DFT results

FeRhPt2 (#123)
functional: r²SCAN
saturation magnetization: 0.95 T
Fermi-level spin polarization: 24 %

CsCuInP6O18 (#2)
functional: r2SCAN+U
saturation magnetization: 0.029 T

Ca3EuN2I2 (#156)
functional: r²SCAN
saturation magnetization: 0.44 T

La4AgIn3 (#123)
functional: r²SCAN
saturation magnetization: 0.003 T
Fermi-level spin polarization: 12 %

Ti4Mn5Al (#123)
functional: r²SCAN
saturation magnetization: 0.56 T
Fermi-level spin polarization: -65 %

K2Cu3CoF12 (#2)
functional: r2SCAN+U
saturation magnetization: 0.093 T

Cu3GaV4O14 (#1)
functional: r2SCAN+U
saturation magnetization: 0.081 T

AlRuF6 (#148)
functional: r²SCAN
saturation magnetization: 0.13 T

VCo2Ni2 (#12)
functional: r²SCAN
saturation magnetization: 0.76 T
Fermi-level spin polarization: -50 %

Y2FeRuSi2 (#115)
functional: r²SCAN
saturation magnetization: 0.032 T
Fermi-level spin polarization: 10 %

Ba12Pd5In (#71)
functional: r²SCAN
saturation magnetization: 0.024 T
Fermi-level spin polarization: 5 %

TaCoB (#62)
functional: r²SCAN
saturation magnetization: 0.15 T
Fermi-level spin polarization: -6 %

TaFeRuPt (Pmmm)
functional: r²SCAN
saturation magnetization: 0.54 T
Fermi-level spin polarization: -54 %

EuThV2O8 (#119)
functional: r²SCAN
saturation magnetization: 0.47 T
Fermi-level spin polarization: 97 %

Pt2NiIn (#139)
functional: r²SCAN
saturation magnetization: 0.19 T
Fermi-level spin polarization: -47 %

Li2CdMnF6 (#146)
functional: r2SCAN+U
saturation magnetization: 0.52 T

Li4Cr3(CO3)6 (#2)
functional: r2SCAN+U
saturation magnetization: 0.38 T

Mn3Si2Se6 (#163)
functional: r²SCAN
saturation magnetization: 0.24 T

IrF4 (P212121)
functional: r²SCAN
saturation magnetization: 0.19 T

Rb4NaNp3Se8 (#166)
functional: r2SCAN+rVV10
saturation magnetization: 0.23 T
Fermi-level spin polarization: 100 %

NaW2O2Cl6 (#44)
functional: r2SCAN+U+rVV10
saturation magnetization: 0.004 T
Fermi-level spin polarization: 44 %

Y3MoC3 (Cmcm)
functional: r²SCAN
saturation magnetization: 0.048 T
Fermi-level spin polarization: 21 %

Co2MnV3(PO4)6 (#1)
functional: r2SCAN+U
saturation magnetization: 0.38 T

Ca4Ni3CoSi8O24 (P2)
functional: r2SCAN+U
saturation magnetization: 0.027 T